Simulation summary

When CaAgCuF$_{6}$ in P$\bar{1}$ is calculated with r²SCAN+U, the principal component of the electric field gradient at the calcium site is 3.16 ×10²¹ V/m², the EFG asymmetry parameter η at the Ca site is 0.13, the magnitude of e²qQ/h at the Ca site is 3.12 MHz, the highest nuclear quadrupole resonance frequency of calcium is 0.667 MHz, the principal component of the electric field gradient at the copper site is -21.1 ×10²¹ V/m² and the EFG asymmetry parameter η at the Cu site is 0.04. When AgAsSe in P2$_{1}$ is calculated with r2SCAN meta-GGA, the principal component of the electric field gradient at the silver site is -10.2 ×10²¹ V/m², the EFG asymmetry parameter η at the Ag site is 0.87, the principal component of the electric field gradient at the arsenic site is -14.5 ×10²¹ V/m², the EFG asymmetry parameter η at the As site is 0.96, the magnitude of e²qQ/h at the As site is 109 MHz and the highest nuclear quadrupole resonance frequency of arsenic is 62.4 MHz. When C$_{3}$H$_{3}$MnNaO$_{6}$ in P2$_{1}$3 is calculated with r²SCAN+U+rVV10, the principal component of the electric field gradient at the sodium site is 0.79 ×10²¹ V/m², the EFG asymmetry parameter η at the Na site is 0.00, the magnitude of e²qQ/h at the Na site is 1.99 MHz, the highest nuclear quadrupole resonance frequency of sodium is 0.996 MHz, the principal component of the electric field gradient at the manganese site is 0.91 ×10²¹ V/m² and the EFG asymmetry parameter η at the Mn site is 0.00. We ran r2SCAN meta-GGA on Lu$_{2}$Os$_{2}$Si$_{2}$C in C2/m and found that its principal component of the electric field gradient at the carbon site is -4.07 ×10²¹ V/m² and its EFG asymmetry parameter η at the C site is 0.30. When Cs2BiInCl6 in P21/c is calculated with r²SCAN+rVV10, the principal component of the electric field gradient at the cesium site is 2.88 ×10²¹ V/m², the EFG asymmetry parameter η at the Cs site is 0.55, the magnitude of e²qQ/h at the Cs site is 0.239 MHz, the highest nuclear quadrupole resonance frequency of cesium is 0.050 MHz, the principal component of the electric field gradient at the bismuth site is -1.81 ×10²¹ V/m² and the EFG asymmetry parameter η at the Bi site is 0.33. We ran r2SCAN meta-GGA on MgHfB$_{4}$ in P6/mmm and found that its principal component of the electric field gradient at the magnesium site is 0.13 ×10²¹ V/m², its EFG asymmetry parameter η at the Mg site is 0.00, its magnitude of e²qQ/h at the Mg site is 0.608 MHz, its highest nuclear quadrupole resonance frequency of magnesium is 0.182 MHz, its principal component of the electric field gradient at the hafnium site is 13.6 ×10²¹ V/m² and its EFG asymmetry parameter η at the Hf site is 0.00. When Sc2MgPd in P4/mmm is calculated with r2SCAN meta-GGA, the principal component of the electric field gradient at the scandium site is 0.82 ×10²¹ V/m², the EFG asymmetry parameter η at the Sc site is 0.00, the magnitude of e²qQ/h at the Sc site is 4.35 MHz, the highest nuclear quadrupole resonance frequency of scandium is 0.933 MHz, the principal component of the electric field gradient at the magnesium site is 0.53 ×10²¹ V/m² and the EFG asymmetry parameter η at the Mg site is 0.00. We ran r2SCAN meta-GGA on CoIr in R$\bar{3}$m and found that its principal component of the electric field gradient at the cobalt site is -1.09 ×10²¹ V/m², its EFG asymmetry parameter η at the Co site is 0.00, its magnitude of e²qQ/h at the Co site is 11.0 MHz and its highest nuclear quadrupole resonance frequency of cobalt is 2.36 MHz. When Rh$_{2}$Ga$_{2}$Ge in P$\bar{3}$m1 is calculated with r2SCAN meta-GGA, the principal component of the electric field gradient at the germanium site is 14.3 ×10²¹ V/m², the EFG asymmetry parameter η at the Ge site is 0.00, the magnitude of e²qQ/h at the Ge site is 67.8 MHz and the highest nuclear quadrupole resonance frequency of germanium is 11.3 MHz. We ran r2SCAN meta-GGA on Ti$_{5}$N$_{2}$ in C2/c and found that its principal component of the electric field gradient at the nitrogen site is 0.68 ×10²¹ V/m², its EFG asymmetry parameter η at the N site is 0.42, its magnitude of e²qQ/h at the N site is 0.334 MHz and its highest nuclear quadrupole resonance frequency of nitrogen is 0.286 MHz. When MgTi$_{2}$NiIr$_{2}$Al$_{2}$ in P$\bar{4}$m2 is calculated with r2SCAN meta-GGA, the principal component of the electric field gradient at the magnesium site is 0.21 ×10²¹ V/m², the EFG asymmetry parameter η at the Mg site is 0.02, the magnitude of e²qQ/h at the Mg site is 1.03 MHz, the highest nuclear quadrupole resonance frequency of magnesium is 0.309 MHz, the principal component of the electric field gradient at the titanium site is -1.35 ×10²¹ V/m² and the EFG asymmetry parameter η at the Ti site is 0.67. When LaNiPtSn$_{2}$ in P2$_{1}$/m is calculated with r2SCAN meta-GGA, the principal component of the electric field gradient at the lanthanum site is 5.73 ×10²¹ V/m², the magnitude of e²qQ/h at the La site is 28.5 MHz, the highest nuclear quadrupole resonance frequency of lanthanum is 6.11 MHz, the principal component of the electric field gradient at the nickel site is -2.24 ×10²¹ V/m² and the EFG asymmetry parameter η at the Ni site is 0.60. When NaTlAs$_{2}$O$_{6}$ in C2/c is calculated with r2SCAN meta-GGA, the principal component of the electric field gradient at the sodium site is -2.21 ×10²¹ V/m², the EFG asymmetry parameter η at the Na site is 0.11, the magnitude of e²qQ/h at the Na site is 5.55 MHz, the highest nuclear quadrupole resonance frequency of sodium is 2.78 MHz, the principal component of the electric field gradient at the thallium site is 3.23 ×10²¹ V/m² and the EFG asymmetry parameter η at the Tl site is 0.61. We ran r2SCAN meta-GGA on PdPtCu$_{3}$ in C2/m and found that its principal component of the electric field gradient at the palladium site is -1.23 ×10²¹ V/m², its magnitude of e²qQ/h at the Pd site is 19.7 MHz and its highest nuclear quadrupole resonance frequency of palladium is 5.87 MHz. When Zn2Te3O7(TeO3) in Pnma is calculated with r2SCAN meta-GGA, the principal component of the electric field gradient at the zinc site is -3.46 ×10²¹ V/m², the EFG asymmetry parameter η at the Zn site is 0.63, the magnitude of e²qQ/h at the Zn site is 10.2 MHz and the highest nuclear quadrupole resonance frequency of zinc is 2.86 MHz. When Pr$_{2}$O$_{2}$(CN$_{2}$) in P$\bar{3}$m1 is calculated with r2SCAN meta-GGA, the principal component of the electric field gradient at the carbon site is -4.13 ×10²¹ V/m², the EFG asymmetry parameter η at the C site is 0.00, the principal component of the electric field gradient at the oxygen site is -0.45 ×10²¹ V/m², the EFG asymmetry parameter η at the O site is 0.00, the magnitude of e²qQ/h at the O site is 0.281 MHz and the highest nuclear quadrupole resonance frequency of oxygen is 0.084 MHz. When Cs$_{4}$KTl$_{3}$Br$_{8}$ in R$\bar{3}$m is calculated with r²SCAN+rVV10, the principal component of the electric field gradient at the potassium site is 0.64 ×10²¹ V/m², the EFG asymmetry parameter η at the K site is 0.00, the magnitude of e²qQ/h at the K site is 0.936 MHz, the highest nuclear quadrupole resonance frequency of potassium is 0.468 MHz, the principal component of the electric field gradient at the thallium site is 2.62 ×10²¹ V/m² and the EFG asymmetry parameter η at the Tl site is 0.19. When MgIn$_{2}$Te$_{4}$ in I$\bar{4}$2m is calculated with r²SCAN+rVV10, the principal component of the electric field gradient at the magnesium site is 0.20 ×10²¹ V/m², the EFG asymmetry parameter η at the Mg site is 0.00, the magnitude of e²qQ/h at the Mg site is 0.965 MHz, the highest nuclear quadrupole resonance frequency of magnesium is 0.289 MHz, the principal component of the electric field gradient at the indium site is -1.03 ×10²¹ V/m² and the EFG asymmetry parameter η at the In site is 0.00. We ran r²SCAN+U on Hg₃UTe₂Br₆ in C2/m, #12 and found that its principal component of the electric field gradient at the tellurium site is -35.2 ×10²¹ V/m² and its EFG asymmetry parameter η at the Te site is 0.49. When YNiRh$_{4}$Ga$_{2}$ in P4/mmm is calculated with r2SCAN meta-GGA, the principal component of the electric field gradient at the yttrium site is 1.63 ×10²¹ V/m², the EFG asymmetry parameter η at the Y site is 0.00, the principal component of the electric field gradient at the nickel site is 8.24 ×10²¹ V/m², the EFG asymmetry parameter η at the Ni site is 0.00, the magnitude of e²qQ/h at the Ni site is 32.3 MHz and the highest nuclear quadrupole resonance frequency of nickel is 16.1 MHz. When ZnInSn in P$\bar{1}$ is calculated with r2SCAN meta-GGA, the principal component of the electric field gradient at the zinc site is 1.66 ×10²¹ V/m², the EFG asymmetry parameter η at the Zn site is 0.76, the magnitude of e²qQ/h at the Zn site is 4.89 MHz, the highest nuclear quadrupole resonance frequency of zinc is 1.35 MHz, the principal component of the electric field gradient at the indium site is -5.60 ×10²¹ V/m² and the EFG asymmetry parameter η at the In site is 0.26. When C10H9BrRu in P21/m is calculated with r²SCAN+rVV10, the principal component of the electric field gradient at the ruthenium site is 12.2 ×10²¹ V/m², the EFG asymmetry parameter η at the Ru site is 0.04, the magnitude of e²qQ/h at the Ru site is 135 MHz, the highest nuclear quadrupole resonance frequency of ruthenium is 40.6 MHz, the principal component of the electric field gradient at the bromine site is 76.2 ×10²¹ V/m² and the EFG asymmetry parameter η at the Br site is 0.01. When Ir$_{2}$NbSi in Cmcm is calculated with r2SCAN meta-GGA, the principal component of the electric field gradient at the niobium site is 1.93 ×10²¹ V/m², the EFG asymmetry parameter η at the Nb site is 0.88, the magnitude of e²qQ/h at the Nb site is 14.9 MHz, the highest nuclear quadrupole resonance frequency of niobium is 2.32 MHz and the principal component of the electric field gradient at the silicon site is -0.49 ×10²¹ V/m². When Rb$_{2}$Cu$_{2}$HfSe$_{4}$ in C2/m is calculated with r²SCAN+rVV10, the principal component of the electric field gradient at the rubidium site is -4.32 ×10²¹ V/m², the EFG asymmetry parameter η at the Rb site is 0.08, the magnitude of e²qQ/h at the Rb site is 13.9 MHz, the highest nuclear quadrupole resonance frequency of rubidium is 6.98 MHz, the principal component of the electric field gradient at the copper site is 1.38 ×10²¹ V/m² and the EFG asymmetry parameter η at the Cu site is 0.85. We ran r2SCAN meta-GGA on Y$_{2}$Ni$_{3}$Cu in P6$_{3}$/mmc and found that its principal component of the electric field gradient at the copper site is -4.07 ×10²¹ V/m², its EFG asymmetry parameter η at the Cu site is 0.00, its magnitude of e²qQ/h at the Cu site is 21.6 MHz and its highest nuclear quadrupole resonance frequency of copper is 10.8 MHz. When YAg7Zn5 in Imm2 is calculated with r2SCAN meta-GGA, the principal component of the electric field gradient at the yttrium site is -1.34 ×10²¹ V/m² and the EFG asymmetry parameter η at the Y site is 0.45. We ran r2SCAN meta-GGA on Ag$_{2}$Pd$_{3}$Se$_{6}$ in C2/m and found that its principal component of the electric field gradient at the silver site is -2.61 ×10²¹ V/m² and its EFG asymmetry parameter η at the Ag site is 0.30. When NaGaHfBr$_{6}$ in P$\bar{3}$1c is calculated with r²SCAN+rVV10, the principal component of the electric field gradient at the sodium site is 0.161 ×10²¹ V/m², the EFG asymmetry parameter η at the Na site is 0.00, the magnitude of e²qQ/h at the Na site is 0.405 MHz, the highest nuclear quadrupole resonance frequency of sodium is 0.202 MHz, the principal component of the electric field gradient at the gallium site is 0.169 ×10²¹ V/m² and the EFG asymmetry parameter η at the Ga site is 0.00. When Ba$_{2}$CuGa$_{3}$Sn$_{4}$ in P$\bar{4}$m2 is calculated with r2SCAN meta-GGA, the principal component of the electric field gradient at the barium site is -2.27 ×10²¹ V/m², the EFG asymmetry parameter η at the Ba site is 0.32, the magnitude of e²qQ/h at the Ba site is 13.0 MHz, the highest nuclear quadrupole resonance frequency of barium is 6.60 MHz, the principal component of the electric field gradient at the copper site is -1.32 ×10²¹ V/m² and the EFG asymmetry parameter η at the Cu site is 0.00. We ran r2SCAN meta-GGA on Pd8Cu2Bi in C2/m and found that its principal component of the electric field gradient at the copper site is -0.72 ×10²¹ V/m², its EFG asymmetry parameter η at the Cu site is 0.30, its magnitude of e²qQ/h at the Cu site is 3.83 MHz, its highest nuclear quadrupole resonance frequency of copper is 1.94 MHz, its principal component of the electric field gradient at the bismuth site is -14.5 ×10²¹ V/m² and its EFG asymmetry parameter η at the Bi site is 0.64. When Rb2Mo9S11 in R-3c is calculated with r2SCAN meta-GGA, the principal component of the electric field gradient at the rubidium site is 1.90 ×10²¹ V/m², the EFG asymmetry parameter η at the Rb site is 0.00, the magnitude of e²qQ/h at the Rb site is 6.13 MHz and the highest nuclear quadrupole resonance frequency of rubidium is 3.07 MHz. We ran r²SCAN+rVV10 on La4BiTe7 in P-4m2 and found that its principal component of the electric field gradient at the bismuth site is -110 ×10²¹ V/m², its EFG asymmetry parameter η at the Bi site is 0.00, its magnitude of e²qQ/h at the Bi site is 1121 MHz and its highest nuclear quadrupole resonance frequency of bismuth is 187 MHz.